{"compound": "orthorhombic BaErAgTe3", "space_group": "Cmcm", "method": "r²SCAN+rVV10", "nearest neighbours (Ag–Te) [Å]": 2.78, "nearest neighbours (Er–Te) [Å]": 3.07, "nearest neighbours (Ba–Te) [Å]": 3.46}
{"compound": "Sr2Zn3Sn", "space_group": "Fmmm", "method": "r²SCAN", "elastic constant (C44) [GPa]": 34.0, "elastic constant (C55) [GPa]": 29.5, "elastic constant (C66) [GPa]": 27.5}
{"compound": "La4RuPd3", "space_group": "Pmm2", "method": "r²SCAN", "absorption of a small sphere in water (400 to 700 nm) [μm²/μm³]": 16, "absorption of a small sphere in water (700 to 1350 nm) [μm²/μm³]": 5.7}
{"compound": "CsLiAg2Cl4", "space_group": "I-42m", "method": "r²SCAN+rVV10 shifted to the HSE06 gap", "onset of direct absorption at 1 per μm [eV]": 4.10, "calculated onset above band gap [eV]": 0.90, "onset of direct absorption at 10 per μm [eV]": 4.99, "direct absorption at 589 nm [per μm]": 0.00, "efficiency of an ideal solar cell 0.5 μm thick by direct absorption [%]": 0.0}
{"compound": "tetragonal TiTe3", "space_group": "P4/mmm", "system": "ε_biax = -1% in the (110) plane", "method": "SevenNet-l3i5 (machine-learned potential)", "energy relative to the unstrained cell [meV/atom]": 2.160, "mean in-plane stress, positive in tension [GPa]": -1.302}
{"compound": "thortveitite-type Sc2Ge2O7", "system": "electrons", "method": "HSE06+SOC", "Seebeck coefficient at 300 K (doping 1e+18 per cm³) [μV/K]": -430, "Seebeck coefficient at 300 K (doping 1e+19 per cm³) [μV/K]": -238, "Seebeck coefficient at 300 K (doping 1e+20 per cm³) [μV/K]": -97, "Seebeck coefficient at 300 K (doping 1e+21 per cm³) [μV/K]": -57}
{"compound": "orthorhombic La2CoCuAu", "space_group": "Cmcm", "method": "r²SCAN", "mean Bader charge (La) [e]": 1.40, "mean Bader charge (Co) [e]": -0.84, "mean Bader charge (Cu) [e]": -0.51, "mean Bader charge (Au) [e]": -1.45}
{"compound": "orthorhombic CuAsO3", "space_group": "Pnna", "method": "r²SCAN", "bulk modulus [GPa]": 15}
{"compound": "triclinic Ag5Au4Sb", "space_group": "P-1", "method": "r²SCAN", "states at the Fermi level per eV per atom of its element (Ag 4d)": 0.040, "states at the Fermi level per eV per atom of its element (Au 5d)": 0.064, "states at the Fermi level per eV per atom of its element (Sb 5s)": 0.059, "states at the Fermi level per eV per atom of its element (Sb 5p)": 0.42}
{"compound": "tetragonal CsKS", "space_group": "P4/nmm", "method": "PBEsol", "lowest optical phonon at the zone centre (negative if imaginary) [cm⁻¹]": 44.60, "mean electronic relative permittivity": 3.754, "mean lattice thermal conductivity at 300 K [W/(m K)]": 0.686, "lattice thermal conductivity across the c axis at 300 K [W/(m K)]": 0.742, "lattice thermal conductivity along the c axis at 300 K [W/(m K)]": 0.574, "mean lattice thermal conductivity at 300 K with a single isotope of each element [W/(m K)]": 0.687}
{"compound": "rhombohedral Ni3AuP8", "space_group": "R-3", "method": "r²SCAN", "mean Bader charge (Ni) [e]": 0.21, "mean Bader charge (Au) [e]": -0.16, "mean Bader charge (P) [e]": -0.06}
{"compound": "eta carbide (Fe2C)", "method": "r²SCAN", "highest mode slope [cm-1/GPa]": 3.5, "highest mode Gruneisen parameter": 1.24, "least Gruneisen parameter of modes from 50 cm-1": 0.42, "bulk modulus [GPa]": 238}